DFT results

At the hybrid DFT (HSE06) level, In5GaN2Bi4 in C2 shows a unit cell volume (24 atoms) of 643.4 Å³ and a volume per atom of 26.81 Å³.

According to DFT (r2SCAN), Pb3GeSn2S2Se4 in Amm2 has a unit cell volume of 653.0 Å³ and a number of formula units Z of 2.

According to DFT (r2SCAN), LiAl3P2S2 in F-43m has a cell volume of 1275 Å³ and a number of atoms in the cell of 64.

According to MACE-MPA-0 (machine-learned potential), NaBiS2 in Fdd2 has a unit-cell volume of 785.3 Å³ and a number of formula units Z of 8.